{"compound": "belloite (Cu(OH)Cl)", "method": "r²SCAN+U+rVV10", "n(Cu 3d) per atom summed over filled states": 9.2, "occupied Cu 3d band center relative to the valence band maximum [eV]": -3.41, "n(O 2p) per atom summed over filled states": 5.1, "occupied O 2p band center relative to the valence band maximum [eV]": -4.25, "n(H 1s) per atom summed over filled states": 0.3, "occupied H 1s band center relative to the valence band maximum [eV]": -6.42}
{"compound": "Ba2InO3F", "space_group": "P4/nmm, No. 129", "method": "DFT-PBEsol", "lowest zone-center optical phonon frequency (negative if imaginary) [cm⁻¹]": 40.30}
{"compound": "Tl3Ce3US8", "space_group": "R-3m, No. 166", "method": "r²SCAN+rVV10", "volume [A^3/atom]": 30}
{"compound": "Nb3Si(100) (P42/n) on a PtCoO2(0001) (R-3m) substrate", "method": "r²SCAN+rVV10", "work of separation W_sep [J m⁻²]": 6.07, "minimum interfacial distance [Å]": 2.28, "V_CPD [eV]": -0.922}
{"compound": "Ta2PtSe4S2", "space_group": "C2/m", "method": "r²SCAN+rVV10", "shear modulus μ [GPa]": 23.7, "elastic modulus [GPa]": 60.5, "Poisson ratio": 0.28, "density ρ [g/cm^3]": 8.15, "modulus of hydrostatic compression [GPa]": 35.0, "elastic anisotropy index Aᵁ": 4.4}
{"compound": "KSiO2H", "space_group": "Cmcm, No. 63", "method": "DFT-PBEsol", "lowest zone-center optical phonon frequency (negative if imaginary) [cm⁻¹]": -33.58, "mean electronic dielectric constant ε∞": 1.950, "n∞ (orientational average)": 1.396}
{"compound": "CdSiAsP", "space_group": "Cc", "system": "P vacancy, in the growth that favours it most", "method": "r²SCAN with HSE06 band edges", "remark": "further charges may be stable", "formation energy in the +3 charge state with the Fermi level at the valence band maximum [eV]": 1.64, "formation energy in the +2 charge state with the Fermi level at the valence band maximum [eV]": 1.80, "formation energy in the +1 charge state with the Fermi level at the valence band maximum [eV]": 1.89, "formation energy in the 0 charge state with the Fermi level at the valence band maximum [eV]": 2.43, "formation energy in the -1 charge state with the Fermi level at the valence band maximum [eV]": 3.06, "formation energy in the -2 charge state with the Fermi level at the valence band maximum [eV]": 4.84}
{"compound": "AuIn", "space_group": "I41/amd", "method": "MS2", "remark": "doubtful: it includes the strain energy of another functional's geometry", "E_f [eV per atom]": -0.1, "experiment": "AuIn (phase not stated): formation enthalpy = -10.8 kcal/mol (298.15 K)"}
{"compound": "Li2AgCrF8", "space_group": "Cmmm", "method": "r²SCAN+U", "electron effective mass along [100] [m₀]": 16, "b-axis electron effective mass [m₀]": 17}
{"compound": "Na2ZrSb2Se6", "space_group": "C2/m, No. 12", "method": "r²SCAN+rVV10 shifted to the HSE06 gap", "calculated offset of the absorption onset above the band gap [eV]": 0.13, "photon energy hν at the 10 per micron onset of direct absorption [eV]": 1.81, "theoretical maximum power conversion efficiency of a 0.5 μm thick solar cell from direct absorption [%]": 26.0}
{"compound": "C14H14CuN4O8", "space_group": "P-1, No. 2", "method": "r²SCAN+rVV10", "n(N 2p) per atom summed over filled states": 3.0, "occupied N 2p band center relative to the valence band maximum [eV]": -6.77, "n(H 1s) per atom summed over filled states": 0.6, "occupied H 1s band center relative to the valence band maximum [eV]": -6.74}
{"compound": "Ba3Pd2Bi4", "space_group": "C2/m, No. 12", "method": "r²SCAN+rVV10", "reflectance at 450 nm [%]": 46, "reflectance at 550 nm [%]": 45, "reflectance at 633 nm [%]": 47, "reflectance at 650 nm [%]": 47}
{"compound": "CaMg3Ni", "space_group": "Cmmm, No. 65", "method": "DFT-r2SCAN", "elastic modulus c44 [GPa]": 35.0, "elastic modulus c55 [GPa]": 39.8, "elastic modulus c66 [GPa]": 20.2}
{"compound": "Hf5CuSn3", "space_group": "P63/mcm, No. 193", "method": "DFT-r2SCAN", "Bader volume averaged over Hf sites [Å3]": 16.4, "Bader volume averaged over Cu sites [Å3]": 18.0, "Bader volume averaged over Sn sites [Å3]": 27.7}
{"compound": "Li2SiF6", "space_group": "P321", "system": "holes", "method": "r²SCAN + spin-orbit coupling", "remark": "The holes are so heavy that they may hop rather than move in bands, which the calculation assumes", "largest ratio of power factor to scattering time at 300 K [×10¹⁰ W/(m K² s)]": 8.0, "largest ratio of power factor to scattering time at 600 K [×10¹⁰ W/(m K² s)]": 6.6, "largest ratio of power factor to scattering time at 900 K [×10¹⁰ W/(m K² s)]": 5.6}
{"compound": "PbRu2O6", "space_group": "P-31m, No. 162", "system": "on the lattice of PbMn2O6", "method": "DFT-HSE06", "density of states within about 0.2 eV of the Fermi energy [states/eV per atom]": 0.160}
{"compound": "theta-aluminium oxide", "system": "substitutional N impurity at the O site adjacent to a substitutional Hf impurity at the Al site", "method": "DFT-HSE06", "remark": "shallow levels aren't counted", "q_min (most negative stable charge) [e]": -2}
{"compound": "PdRh2Te2", "space_group": "Ibam, No. 72", "method": "DFT-r2SCAN", "n(Te 5p) per atom summed over filled states": 3.9, "occupied Te 5p band center relative to the Fermi level [eV]": -4.79}
{"compound": "CaF2(110) (Fm-3m) on top of AlGaAs2(100) (P-4m2) [zincblende (110)]", "method": "r²SCAN+rVV10 with HSE06 band edges", "Ev(film) - Ev(substrate) [eV]": -5.95, "Ec(film) - Ec(substrate) [eV]": 1.79}
{"compound": "ZrTaGaC", "space_group": "P-3m1, No. 164", "system": "P-3m1 order with 0% unlike pairs", "method": "DFT-r2SCAN", "density of states within about 0.4 eV of the Fermi energy [states/eV per atom]": 0.338}
{"compound": "Sc4Ru3Ge", "space_group": "R-3m, No. 166", "method": "DFT-r2SCAN", "spectral width of the hyperbolic regime [eV]": 0.00, "average imaginary part of the interband relative permittivity (800–2500 nm)": 41}
{"compound": "Sr2Pt2Ge", "space_group": "C2/c, No. 15", "method": "DFT-r2SCAN", "D(EF) [per eV per atom]": 0.46}
{"compound": "narsarsukite (Na2TiSi4O11)", "method": "DFT-HSE06", "ion-clamped dielectric constant": 2.81, "real part of the refractive index": 1.67, "optical birefringence": 0.165, "normal-incidence reflectance below the band gap": 0.064, "electronic polarizability [Å³ per formula unit]": 20.2, "experiment": "refractive index = 1.612 (narsarsukite, at 589 nm, tetragonal)"}
{"compound": "RuPt", "space_group": "Pmmn", "method": "DFT-r2SCAN", "real permittivity ε′ at 633 nm": -34, "absorptive part ε2 of the complex permittivity for 633 nm light": 38}
{"compound": "Hf3V3C2N4", "space_group": "P3m1, No. 156", "method": "DFT-PBEsol", "lowest zone-center optical phonon frequency (negative if imaginary) [cm⁻¹]": 74.84}
{"compound": "MgHgSn2P4", "space_group": "I-4, No. 82", "method": "r²SCAN and r²SCAN+rVV10", "ion-clamped dielectric constant": 10.5, "ionic dielectric constant ε_ion": 3.30, "real part of the refractive index": 3.24, "optical birefringence": 0.001, "normal-incidence reflectance below the band gap": 0.279, "electronic polarizability [Å³ per formula unit]": 36.2}
{"compound": "cadmium(II) sulfide (CdS)", "space_group": "R3m, No. 160", "system": "n-type carriers", "method": "HSE06 + spin-orbit coupling", "largest ratio of power factor to scattering time at 300 K [×10¹⁰ W/(m K² s)]": 1.7, "largest ratio of power factor to scattering time at 600 K [×10¹⁰ W/(m K² s)]": 4.6, "largest ratio of power factor to scattering time at 900 K [×10¹⁰ W/(m K² s)]": 8.5}
{"compound": "FePt2Zn", "space_group": "P4/mmm, No. 123", "method": "DFT-r2SCAN", "total magnetic moment per atom [μB per atom]": 1.0}
{"compound": "RbScGeSe3", "space_group": "P21/m, No. 11", "method": "r²SCAN+rVV10", "n(Se 4p) per atom summed over filled states": 4.7, "occupied Se 4p band center relative to the valence band maximum [eV]": -2.56}
{"compound": "Hf2Fe3Ru", "space_group": "P63/mmc, No. 194", "method": "DFT-r2SCAN", "Bader volume averaged over Hf sites [Å3]": 14.1, "Bader volume averaged over Fe sites [Å3]": 13.9, "Bader volume averaged over Ru sites [Å3]": 19.7}
{"compound": "AlB3N4", "space_group": "P-4m2, No. 115", "system": "+2.4% biaxial strain in the (001) plane", "method": "DFT-r2SCAN", "energy relative to the unstrained structure [meV per atom]": 16.05, "half-trace of the in-plane stress tensor (compression negative) [GPa]": 15.42}
{"compound": "V2PtN", "space_group": "P63/mmc, No. 194", "method": "DFT-r2SCAN", "E_f [eV per atom]": -0.9}